{"formula": "orthorhombic Ta5B6", "sg": "Cmmm, #65", "case": "B 1s XPS peak, reference: ZrB2, in space group 191", "xc": "r2SCAN meta-GGA", "core-level binding energy referenced to the Fermi level [eV]": 188.44, "XPS binding energy shift [eV]": 0.54, "initial-state contribution to the core-level shift [eV]": 0.64, "final-state part of the XPS binding energy shift [eV]": -0.10}
{"formula": "MoAlB MAB phase", "sg": "Cmcm", "case": "Mo 3d5/2 core level", "xc": "HSE06 hybrid DFT", "core-level binding energy referenced to the Fermi level [eV]": 226.83}
{"formula": "tetragonal diplatinum silicide", "sg": "I4/mmm, #139", "case": "Pt 4f XPS peak, reference: platinum, in space group 225", "xc": "r2SCAN meta-GGA", "core-level binding energy referenced to the Fermi level [eV]": 72.43, "XPS binding energy shift [eV]": 1.36, "initial-state contribution to the core-level shift [eV]": 0.76, "final-state part of the XPS binding energy shift [eV]": 0.60}
{"formula": "Zr2Fe3Ge", "sg": "P63/mmc", "case": "Zr 3d core level, reference: zirconium, in space group 194", "xc": "r2SCAN meta-GGA", "core-level binding energy referenced to the Fermi level [eV]": 178.83, "XPS binding energy shift [eV]": 0.03, "initial-state contribution to the core-level shift [eV]": -0.14, "final-state part of the XPS binding energy shift [eV]": 0.17}
{"formula": "Co2AlSi2", "sg": "P-3m1", "case": "Al 2p core level, reference: aluminium, in space group 225", "xc": "r2SCAN meta-GGA", "core-level binding energy referenced to the Fermi level [eV]": 72.07, "XPS binding energy shift [eV]": -0.63, "initial-state contribution to the core-level shift [eV]": -1.03, "final-state part of the XPS binding energy shift [eV]": 0.40}
{"formula": "Heusler Co2MnGa", "sg": "Fm-3m, #225", "case": "Co 2p XPS peak, reference: CoTe2, in space group 164", "xc": "r2SCAN meta-GGA", "core-level binding energy referenced to the Fermi level [eV]": 777.80, "XPS binding energy shift [eV]": -0.26, "initial-state contribution to the core-level shift [eV]": -0.11, "final-state part of the XPS binding energy shift [eV]": -0.15}
{"formula": "orthorhombic RuAl6", "sg": "Cmcm, #63", "case": "Ru 3d XPS peak, reference: ruthenium, in space group 194", "xc": "r2SCAN meta-GGA", "core-level binding energy referenced to the Fermi level [eV]": 279.90, "XPS binding energy shift [eV]": -0.10, "initial-state contribution to the core-level shift [eV]": -0.46, "final-state part of the XPS binding energy shift [eV]": 0.36}
{"formula": "rhombohedral Zr3O", "sg": "R32, #155", "case": "O 1s XPS peak, reference: IrO2, in space group 136", "xc": "r2SCAN meta-GGA", "core-level binding energy referenced to the Fermi level [eV]": 531.72, "XPS binding energy shift [eV]": 1.72, "initial-state contribution to the core-level shift [eV]": 1.16, "final-state part of the XPS binding energy shift [eV]": 0.56}
{"formula": "MnPdGe", "sg": "P-62m", "case": "Pd 3d core level, reference: palladium, in space group 225", "xc": "r2SCAN meta-GGA", "core-level binding energy referenced to the Fermi level [eV]": 336.91, "XPS binding energy shift [eV]": 1.83, "initial-state contribution to the core-level shift [eV]": 1.21, "final-state part of the XPS binding energy shift [eV]": 0.62}
{"formula": "Zr9V4S", "sg": "Cmcm", "case": "V 2p core level, reference: vanadium, in space group 229", "xc": "r2SCAN meta-GGA", "core-level binding energy referenced to the Fermi level [eV]": 511.87, "XPS binding energy shift [eV]": -0.23, "initial-state contribution to the core-level shift [eV]": -0.03, "final-state part of the XPS binding energy shift [eV]": -0.20}
{"formula": "Sc3Se3S", "sg": "I4132", "case": "Se 3d5/2 core level", "xc": "HSE06 hybrid DFT", "core-level binding energy referenced to the Fermi level [eV]": 53.82}
{"formula": "hexagonal Ti2GaN", "sg": "P6_3/mmc, #194", "case": "Ga 2p XPS peak, reference: gallium, in space group 64", "xc": "r2SCAN meta-GGA", "core-level binding energy referenced to the Fermi level [eV]": 1116.05, "XPS binding energy shift [eV]": -0.35, "initial-state contribution to the core-level shift [eV]": -0.40, "final-state part of the XPS binding energy shift [eV]": 0.06}
{"formula": "NiPdSi2", "sg": "P21/m", "case": "Ni 2p3/2 core level", "xc": "HSE06 hybrid DFT", "core-level binding energy referenced to the Fermi level [eV]": 851.40}
{"formula": "B2 PdCu", "sg": "Pm-3m, #221", "case": "Pd 3d XPS peak, reference: palladium, in space group 225", "xc": "r2SCAN meta-GGA", "core-level binding energy referenced to the Fermi level [eV]": 335.36, "XPS binding energy shift [eV]": 0.28, "initial-state contribution to the core-level shift [eV]": -0.29, "final-state part of the XPS binding energy shift [eV]": 0.57}